Simulation summary

## MnGa2O4 in Fd-3m
r²SCAN+U results
mass density: 5.68 g/cm^3
energy relative to competing phases: -48 meV atom⁻¹